r2SCAN with spin–orbit coupling run on Si2TeSe3 [Cm], n-type carriers finished: Seebeck coefficient (1e+18 cm⁻³ doping, 900 K) = -594 uV/K, Seebeck coefficient (1e+19 cm⁻³ doping, 900 K) = -397 uV/K, Seebeck coefficient (1e+20 cm⁻³ doping, 900 K) = -210 uV/K, Seebeck coefficient (1e+21 cm⁻³ doping, 900 K) = -89 uV/K
r²SCAN run on Al5Ga4 [Cmmm] finished: bare conduction-electron plasma energy E_p = 10.05 eV, lowest unscreened intraband plasma energy over electric-field directions = 8.89 eV, lowest bulk plasmon energy = 14.66 eV, localised surface plasmon Q factor (−ε_1/ε_2) for 633 nm light = 1.9, solar-weighted absorptance of an optically thick sample = 11 %, visible light transmittance of a 10 nm film = 8 %
r²SCAN run on BaCaCdAsBi(1 1 0) slab [Cmc21], 8.9 Å film finished: VBM depth below vacuum = 3.43 eV
r2SCAN+rVV10 shifted to the HSE06 gap run on UCa2Rb3Se6 [C2/m] finished: RI (λ = 589 nm, ⊥ ab plane) = 2.27, refractive index for 589 nm light polarised at an angle of 6° to the b-axis = 2.39, n(589 nm) at 6° from the a axis = 2.40
r²SCAN run on CdNi2Nd2 [P4/mbm] (remark: metallic, and in good metals electrons carry most of the heat) finished: Pugh ratio (K/G) = 2.58, v_l = 3.70 km/s, shear sound velocity = 1.87 km/s, v_m = 2.10 km/s, Debye temp. = 225 K, κ_min = 0.54 W/m-K
r2SCAN+rVV10 run on alphaII-VO5P finished: bulk elastic modulus = 56 GPa
r2SCAN+rVV10 run on LiB2N2H11 [P21/c] finished: vib. free energy (50 K) = 228 meV per atom, vib. free energy (100 K) = 227 meV per atom, vib. free energy (200 K) = 223 meV per atom, vib. free energy (298 K) = 215 meV per atom, vib. free energy (600 K) = 172 meV per atom, vib. free energy (1000 K) = 81 meV per atom
r²SCAN run on InAgCuCa [F-43m] finished: average net Bader charge per Ca atom = 1.34 e, average net Bader charge per Cu atom = -0.53 e, average net Bader charge per Ag atom = -0.66 e, average net Bader charge per In atom = -0.15 e
r²SCAN run on Sc2Se3O10 [P21/c] finished: m*_DOS (electrons) = 6.1 m_0, effective conduction band density of states (300 K) = 3.8e+20 cm^-3, energy offset of the second conduction band from the first = 0.00 eV, hole effective mass m_p* = 5.7 m_0, DOS effective mass m*_DOS (holes) = 7.3 m_0, valence band effective density of states N_v at 300 K = 5e+20 cm^-3
r²SCAN run on Y4SiN3 [P63/mmc] finished: Y 4d electron count per atom (filled states) = 1.6, barycentre of the filled part of the Y 4d band referenced to the Fermi energy = -3.09 eV, Si 3p electron count per atom (filled states) = 2.9, barycentre of the filled part of the Si 3p band referenced to the Fermi energy = -1.99 eV, N 2p electron count per atom (filled states) = 4.2, barycentre of the filled part of the N 2p band referenced to the Fermi energy = -3.36 eV
r²SCAN run on CuAg2S2 [Immm] finished: average net Bader charge per Ag atom = 0.37 e, average net Bader charge per Cu atom = 0.66 e, average net Bader charge per S atom = -0.70 e
r2SCAN+rVV10 run on hexagonal AlN(0001)A covered by hexagonal Co(0001), lattice match 2 finished: minimum interfacial distance = 2.06 Å
r2SCAN+rVV10 run on amorphous Sb0.34Te0.66 (remark: a learned potential made the glass) finished: mass density = 5.916 g cm⁻³, Young modulus = 22.355 GPa, average coordination number = 2.583, mean bond length = 2.900 Å, formation energy relative to the pure elements = 0.009 eV/atom
r2SCAN+U run on EuOs2P2 [I4/mmm] finished: mean Eu spin magnetic moment including the spin polarization it induces = 6.97 μ_B
r2SCAN+rVV10 run on SrBa3S4 [Cmmm], at 600 K finished: phonon thermal conductivity = 2.6 W/m-K, lattice thermal conductivity κ_l in the absence of isotopic disorder = 2.6 W/m-K, lattice thermal conductivity of a polycrystal with 100 nm grains = 1.6 W/m-K, lattice thermal diffusivity = 2.0 mm²/s, C_V = 1.31 MJ/(m³ K), anharmonic linewidth/frequency (heat-capacity-weighted, %) = 5.5
r²SCAN run on Al2GaN3 [Cm] finished: Ga 4s electron count per atom (filled states) = 0.7, Ga 4s-band center vs. VBM (occupied states) = -6.99 eV, Ga 4p electron count per atom (filled states) = 1.0, Ga 4p-band center vs. VBM (occupied states) = -3.06 eV, Al 3p electron count per atom (filled states) = 0.8, Al 3p-band center vs. VBM (occupied states) = -3.12 eV
r²SCAN run on HfTiPd [I4mm] finished: Fermi-level DOS projected onto Hf 5d orbitals (per eV per Hf atom) = 0.52, Fermi-level DOS projected onto Ti 3d orbitals (per eV per Ti atom) = 0.72, Fermi-level DOS projected onto Pd 4d orbitals (per eV per Pd atom) = 0.20
r²SCAN run on PtPd3Mn2 [Cmmm] finished: density of states at the Fermi energy including spin-orbit interaction = 0.37 per eV per atom
r2SCAN+rVV10 run on Bi2CuSr6 [P-62m] finished: Bi quadrupolar coupling magnitude = 7.00 MHz, highest Bi NQR frequency = 1.17 MHz
r²SCAN run on Ni2ZrSi2 [I4/mmm], Zn_Si, 1 in 10 finished: substitution energy = 1.63 eV
r²SCAN run on CdMg6O7 [I4/mmm] finished: ρ = 4.390 g cm⁻³, nearest-neighbor distance averaged over all atoms = 2.078 Å, unit-cell parameter a = 3.050 Å, unit cell dimension c = 30.11 Å, mean Cd-site bond distance (CN = 6) = 2.231 Å
PBEsol on HSE06 bands run on wurtzite ZnS [P63mc], n-type carriers finished: 300 K effective mass for conductivity in the a direction = 0.22 m_0, conductivity effective mass along the c axis at 300 K = 0.19 m_0
r²SCAN run on ZrHfLa2P4 [P2/m] finished: Fermi-level DOS projected onto La 5d orbitals (per eV per La atom) = 0.39, Fermi-level DOS projected onto La 4f orbitals (per eV per La atom) = 0.12, Fermi-level DOS projected onto Hf 5d orbitals (per eV per Hf atom) = 0.59, Fermi-level DOS projected onto Zr 4d orbitals (per eV per Zr atom) = 0.81, Fermi-level DOS projected onto P 3p orbitals (per eV per P atom) = 0.11
r²SCAN run on InY3 [I4/mmm] finished: largest sphere-integrated spin magnetic moment = 0.36 μ_B
r²SCAN run on ThB4O8 [C2/c] finished: C44 = 129 GPa, C55 = 167 GPa, C66 = 99.1 GPa, C15 = 4.0 GPa, C25 = 11.3 GPa, C35 = 25.9 GPa
r2SCAN+rVV10 run on SnInErCl6 [P312] finished: splitting of the top two valence bands = 0.91 eV
r2SCAN+U run on Ba2Mn0.25Zn0.75ReO6 [Fm-3m], randomly mixed alloy finished: mixing energy = -0.9 meV per atom, solid-solution interaction parameter W = -0.045 eV per shared site, net spin moment m_s = 0.02 Bohr magnetons per atom, ρ = 7.66 g cm⁻³, volume expansion relative to Vegard's rule = 0.2 %
r2SCAN with spin–orbit coupling run on MgLi2SiO4 [P21/c], n-type carriers finished: peak thermoelectric power factor per relaxation time at 300 K = 3.0 ×10¹⁰ W/(m K² s), peak thermoelectric power factor per relaxation time at 600 K = 8.3 ×10¹⁰ W/(m K² s), peak thermoelectric power factor per relaxation time at 900 K = 15 ×10¹⁰ W/(m K² s)
r²SCAN run on CoFeVGe [F-43m] finished: modulus of rigidity = 94 GPa, Young modulus = 246 GPa
r2SCAN+rVV10 run on Pt2BiTe2 [P63/mmc] finished: Te 5s electron count per atom (filled states) = 1.9, barycentre of the filled part of the Te 5s band referenced to the Fermi energy = -11.76 eV, Te 5p electron count per atom (filled states) = 4.1, barycentre of the filled part of the Te 5p band referenced to the Fermi energy = -3.60 eV
HSE06+BSE run on CsHgInF6 [P312] finished: lowest direct exciton binding energy = 2.076 eV, lowest dipole-allowed exciton energy = 3.708 eV, n(589 nm) with excitonic effects = 1.580
GGA-PBEsol run on Mn3Pb [P4mm] finished: density of states N(E) averaged over approximately E_F ± 0.4 eV = 0.935 states/eV per atom, maximum spin magnetic moment on a single atom = 2.947 μ_B